First-principles data

Formula	Space group	System	Functional	Remark	Adsorption energy of H by HSE06 [eV]
Mg2ZnO3	Cmc21	(110) surface, slab: large	the study of adsorption in HSE06 (starting from r2SCAN's structures)	at this coverage	0.852